Calculated properties

compound; space group; theory; result
Ta4AlC2As; P-6m2; PBEsol; "unit cell volume 112.5 Å³; number of formula units Z 1"
tetragonal ZrCd₂; I4/mmm; PBEsol; "unit cell volume (Z = 2) 122.8 Å³; volume per atom 20.46 Å³"
TiVO4; I-4m2; PBEsol; unit cell volume (Z = 2) 131.2 Å³
orthorhombic ZrI₂Cl; Amm2; r2SCAN+D3(BJ); unit cell volume (Z = 4) 576.5 Å³
monoclinic Ca₂FePtO₆; P2₁/c; r2SCAN+U; unit cell volume (Z = 2) 227.8 Å³
monoclinic SrCa₅O₆; C2/m; MACE-MPA-0+D3(BJ) (machine-learned potential); "unit cell volume 342.9 Å³; number of atoms in the cell 24"
hexagonal ScAuSn; P6₃mc; PBEsol; "unit cell volume 125.2 Å³; number of atoms in the cell 6"
RbAg3Se2; C2/m; r2SCAN; "unit cell volume 603.1 Å³; number of atoms in the cell 24; volume per atom 25.13 Å³"
hexagonal LaHgCd; P6/mmm; r2SCAN; "unit cell volume 160.5 Å³; number of atoms in the cell 6; volume per atom 26.75 Å³"
triclinic Cs₃K₃Gd₂Cl₁₂; P1; r2SCAN+rVV10; "unit cell volume 666.8 Å³; number of atoms in the cell 20"
CaMnSnO4; Imma; r2SCAN+U; "unit cell volume (28 atoms) 379.1 Å³; volume per atom 13.54 Å³"
RuO(OH); Pmn21; r2SCAN; "unit cell volume 66.96 Å³; number of formula units Z 2"
IrO2; P42/mnm; MACE-MPA-0 (machine-learned potential); "unit cell volume 66.66 Å³; number of atoms in the cell 6"
orthorhombic CoNiGeSi; Pmn2₁; revPBE; "unit cell volume (Z = 2) 103.4 Å³; volume per atom 12.92 Å³"
tetragonal Mn₂PtTe; I4/mmm; r2SCAN+rVV10; unit cell volume (Z = 4) 326.2 Å³
BaCu2S2; Fmmm; r2SCAN; "unit cell volume 435.6 Å³; number of atoms in the cell 20"